Simulation summary

Compound	Space group	System	Method	Remark	Result
cubic Sr2ErReO6	Fm-3m	-	r²SCAN	-	average spin moment m_s per Re site including the moments it induces 1.97 Bohr magnetons
cubic Co3CuAl4	Im-3m	-	r²SCAN	-	crystallographic density D_x 6.14 g/cc; decomposition energy (negative if stable) 25 meV/atom; cohesive energy 4.50 eV/atom; density of states at the Fermi energy 0.33 per eV per atom
tetragonal Ag3InAl2Se6(103)	I-4	outermost layer 3 Ag, subsurface Se, from the bulk band edges	r2SCAN+rVV10	-	surface ionization potential (IP) 5.8 eV
NbRuPtCu	Pmmm	-	r²SCAN	-	unscreened Drude ħω_p 3.74 eV; minimum unscreened ħω_p over polarizations 3.44 eV; lowest bulk plasmon energy 13.78 eV; α_s (opaque sample) 37 %; luminous transmittance T_lum for a 10 nm thin film 9 %; width of the energy range where the principal components of Re ε differ in sign 0.00 eV
YNb3Fe8	P3m1	-	r2SCAN + SOC	-	magnetocrystalline anisotropy coefficient -0.48 MJ/m³; magneto-crystalline anisotropy energy E_MCA -0.065 meV per magnetic atom; spin magnetisation 1.11 T
trigonal BaAgGaF6	P312	p-type carriers	r2SCAN + SOC	The holes are so heavy that they may hop rather than move in bands, which the calculation assumes	S at carrier concentration 1e+18 cm⁻³ and T = 300 K 831 uV/K; S at carrier concentration 1e+19 cm⁻³ and T = 300 K 632 uV/K; S at carrier concentration 1e+20 cm⁻³ and T = 300 K 434 uV/K; S at carrier concentration 1e+21 cm⁻³ and T = 300 K 234 uV/K
tetragonal LaY2Cu3	P4/mmm	-	r²SCAN	-	computed VBM–CBM gap 0.0 eV
monoclinic Sc5CO5	C2/m	-	r²SCAN	-	Sc 3d projected DOS at the Fermi level (states/eV per Sc atom) 0.35; C 2p projected DOS at the Fermi level (states/eV per C atom) 0.048; O 2p projected DOS at the Fermi level (states/eV per O atom) 0.024
trigonal InGaSbSe	P-3m1	-	r2SCAN+rVV10	-	volume per atom 29 A^3/atom
AgAlCOCl4	P-1	-	MACE-MPA-0+D3(BJ) (machine-learned potential)	-	formation energy from the elements -1.2 eV/atom
monoclinic Sc6GeSe2S3	C2/m	neutral selenium-site vacancy, 36 atoms/cell	r²SCAN	-	density of states within about 0.4 eV of the Fermi energy 0.456 states/eV per atom
Rh2Si on Si(001), with segregated O	-	-	r²SCAN	-	energy per unit interface area -0.25 J/m²